DFT results

orthorhombic Ba$_{2}$CdSe$_{3}$ (No. 62) by r²SCAN+rVV10, averaged at 300 K => direction-averaged hole mass 1.18 mₑ
orthorhombic Mo$_{6}$B$_{3}$C (No. 38), -1% biaxial strain in the (001) plane by SevenNet-0 (machine-learned potential) => frequency of the lowest Γ-point optical mode (negative values denote imaginary frequencies) -96.19 cm^-1
tetragonal CuAu$_{3}$Ga$_{2}$Al$_{2}$Te$_{8}$ (No. 81), temperature: 900, bands: hse06, doping: 19 by Boltzmann transport at a constant relaxation time (r²SCAN's bands fitted to HSE06's, with spin-orbit coupling) => thermoelectric power from the band structure alone for 10¹⁹ electrons/cm³ at 900 K -208 μV K⁻¹, electron conductivity effective mass at 900 K and a carrier concentration of 10¹⁹ cm⁻³ 0.16 mₑ, complexity factor at 900 K under 10¹⁹ cm⁻³ electron doping 1.0, maximum n-type power factor at 900 K (τ = 10 fs) 19.0 μW/(cm K²), maximum n-type power factor along the best axis at 900 K (τ = 10 fs) 25.4 μW/(cm K²), thermoelectric power factor (PF) anisotropy ratio, best/worst axis, with electron doping optimized for the best axis (T = 900 K) 2.7
rhombohedral Zn$_{2}$GaAl$_{4}$ (No. 166) by r2SCAN => CIELAB lightness L* 95, CIELAB a* (+ red, − green) -1, b* value -1, colour coordinate C* (CIELAB) 1
tetragonal MgTaCoAu (No. 99) by PET-OMat-S (machine-learned potential) (remark: without LO-TO splitting) => top zone-centre optical mode 260 cm^-1
BiInTe (Pnma), at 600 K by r²SCAN+rVV10 => single-grain lattice thermal conductivity κ$_{l}$ (a axis, 100 nm grain) 0.68 W/m-K, phonon thermal conductivity in the b direction inside one 100 nm grain 1.4 W/m-K, grain-interior phonon thermal conductivity parallel to c at 100 nm grain size 0.42 W/m-K
SrIr3Sn2 (P6/mmm) by r2SCAN => theoretical band gap with SOC 0.00 eV
CsCuBr2Cl (I4/mmm) by r²SCAN+rVV10 shifted to the HSE06 gap => theoretical offset of the absorption onset above the band gap 0.04 eV, direct absorption onset at α = 10 μm⁻¹ 0.43 eV, ideal solar conversion efficiency of a 0.5 micron thick PV cell without phonon-assisted absorption 8.8 %
AlSiSe3 (P-31m), As on Se's site by HSE06 => E(1+/0) - E$_{VBM}$ 0.78 eV, donor ionization energy (1+/0) 1.74 eV, acceptor ionization energy (0/1-) 0.95 eV, E$_{CBM}$ - E(0/1-) 1.56 eV
cubic V$_{6}$PtSn (No. 200) by r2SCAN => free-carrier plasma energy without interband screening 1.73 eV, lowest plasmon energy 17.46 eV, localised surface plasmon Q factor (−ε$_{1}$/ε$_{2}$) for 633 nm light 0.08, percentage of solar radiation absorbed by an opaque slab 37 %, T$_{lum}$ (film thickness 10 nm) 15 %, average interband dielectric loss factor ε″ over the 800–2500 nm band 52
trigonal La$_{3}$In$_{2}$Ge (No. 164) by r2SCAN => spectral width of the indefinite-permittivity range 0.00 eV, average interband dielectric loss factor ε″ over the 800–2500 nm band 40
tetragonal Hf$_{3}$Te$_{2}$ (No. 139), 2D slab, 3 layers by r²SCAN+D3(BJ) => cleavage energy 0.57 J m-2
orthorhombic Yb$_{3}$Cu$_{6}$Sn$_{5}$ (No. 71) by r2SCAN => Im ε$_{inter}$ at ħω = 0.5 eV 72, Im ε$_{inter}$ at ħω = 0.75 eV 49, Im ε$_{inter}$ at ħω = 1 eV 34, Im ε$_{inter}$ at ħω = 1.25 eV 27, Im ε$_{inter}$ at ħω = 1.5 eV 24, Im ε$_{inter}$ at ħω = 2 eV 18
W3Mo (Fm-3m), (110) surface, ending in W3Mo over W3Mo by r2SCAN => directionally averaged tensile surface stress 4.1 N/m
orthorhombic LaFeO$_{3}$ (No. 62), start: r²SCAN by DFT (r²SCAN) => band gap of the r2SCAN starting point for G0W0 1.74 eV
tetragonal MgAs$_{4}$ (No. 92) by r2SCAN => Froehlich coupling parameter of the electron polaron 0.531, polaronic binding energy of a conduction electron 13 meV, polaron mass for electrons 1.3 mₑ, Fröhlich electron-phonon coupling parameter for holes 0.486, polaronic binding energy of a hole 12 meV, hole polaron effective mass 1.1 mₑ